DFT (r2SCAN) gives Sr3Ni3Ga8 (Immm) an abs. cross section per particle volume (small sphere in water, 400–700 nm) of 17 μm²/μm³ and an abs. cross section per particle volume (small sphere in water, 700–1350 nm) of 5.3 μm²/μm³.
DFT (r2SCAN) gives CrFe2Ni (Cmm2) an abs. cross section per particle volume (small sphere in water, 400–700 nm) of 10 μm²/μm³ and an abs. cross section per particle volume (small sphere in water, 700–1350 nm) of 3.8 μm²/μm³.